Calculated properties

[rVV10] trigonal lanthanum platinum iodide (LaPtI) in #164, +1.5% biaxial strain in the (0001) plane: minimum optical phonon frequency ω_min at the Γ point (imaginary modes negative) = 43.19 cm-1
[rVV10] cubic RuPtAgAl intermetallic in #216 (remark: doubtful: the average over energy may be far from the value at the Fermi level itself, and can even change the other way): near-Fermi-level density of states (DOS, window half-width ≈ 0.2 eV) = 1.103 states/eV per atom
[r2SCAN] Sc5NbRu6 in Immm: ε′(633 nm) = 7.6, ε″(633 nm) = 19
[r2SCAN+rVV10] amorphous Al0.94Si0.06OxNy (N/(N+O) = 0.28) (remark: a learned potential made the glass): harmonic lattice specific heat C_V at 100 K = 0.208 J/(g K), harmonic lattice specific heat C_V at 150 K = 0.379 J/(g K), harmonic lattice specific heat C_V at 200 K = 0.535 J/(g K), harmonic lattice specific heat C_V at 250 K = 0.666 J/(g K), harmonic lattice specific heat C_V at room temperature = 0.771 J/(g K), harmonic lattice specific heat C_V at 400 K = 0.917 J/(g K)
[r2SCAN+rVV10] monoclinic lithium yttrium silver telluride (LiY2AgTe4) in #10: E_f = -1.27 eV atom⁻¹
[r2SCAN] orthorhombic NiPt intermetallic in #63: colour parameter L* = 85, a* = -1, CIE 1976 b* coordinate = 2, C*_ab = 2
[r2SCAN+U] MgMn5Ti(PO4)6 in P1: manganese 3d occupation number per atom = 5.0, occupied Mn 3d band center relative to the valence band maximum = -3.26 eV, titanium 3d occupation number per atom = 1.9, occupied Ti 3d band center relative to the valence band maximum = -5.50 eV, phosphorus 3p occupation number per atom = 1.0, occupied P 3p band center relative to the valence band maximum = -6.53 eV
[r2SCAN] monoclinic Ba8Au2In intermetallic in #12: electronic density of states N(E_F) with SO coupling = 0.88 per eV per atom
[r2SCAN+rVV10] monoclinic In2Te2S in #12: principal EFG component V_zz at the S site = -14.2 ×10²¹ V/m², η_Q(S) = 0.44, size of the S NMR quadrupolar coupling C_Q = 23.8 MHz, highest NQR transition frequency for S = 12.3 MHz
[SG4] MgRuGa in Pmmm, +1.6% biaxial strain in the (100) plane: minimum optical phonon frequency ω_min at the Γ point (imaginary modes negative) = 137.1 cm-1
[r2SCAN with spin–orbit coupling] orthorhombic InZn2PN4 in #31, hole carriers: absolute Seebeck coefficient S(T = 900 K) at doping level N = 1e+18 cm⁻³ = 731 uV/K, absolute Seebeck coefficient S(T = 900 K) at doping level N = 1e+19 cm⁻³ = 533 uV/K, absolute Seebeck coefficient S(T = 900 K) at doping level N = 1e+20 cm⁻³ = 335 uV/K, absolute Seebeck coefficient S(T = 900 K) at doping level N = 1e+21 cm⁻³ = 148 uV/K
[r2SCAN] Sc3Si5 on AlGaN2(10-10): γ_int = -0.07 J m⁻²
[HSE06] tetragonal Ni5SiAs in #123, Ge substituting for As (Ge_As), 1 in 4: near-Fermi-level density of states (DOS, window half-width ≈ 0.4 eV) = 0.315 states/eV per atom
[HSE06 with spin–orbit coupling] In0.75Ga0.25As/In0.125Al0.875As0.4375Sb0.5625 on In0.75Al0.25As(001): barrier height for electrons going from the first layer to the second layer = 1.16 eV, barrier height for holes going from the first layer to the second layer = -0.0657 eV, calculated band gap of the first layer = 0.415 eV, calculated band gap of the second layer = 1.51 eV
[r2SCAN+U] Li4Cu3FeO8 in R-3m: ab-plane effective electron mass = 1.0 m0
[r2SCAN] CrNi12In3 in P4/mmm: on-site magnetic moment m_Cr = -2.33 μB